Calculated properties

- tetragonal TiCrFe₂Ir₂Al₂ (space group #115): WC (remark: not the ground state) density of states N(E) averaged over approximately EF ± 0.2 eV 0.489 states/eV per atom, spin polarisation of the electronic states near the Fermi level 87.73 %, maximum local spin moment 1.937 μB
- B1 yttrium(III) nitride: r2SCAN meta-GGA Fröhlich α (electrons) 0.660, binding energy of the electron polaron 45 meV, electron polaron effective mass 0.26 mₑ, hole polaron coupling constant (Froehlich alpha) 0.940, polaron binding energy for holes 65 meV, polaron effective mass mp* (holes) 0.63 mₑ